When LiHfIrPb (F-43m, cubic) is calculated with DFT-r2SCAN, the unit-cell volume (16 atoms) is 275.6 Å³.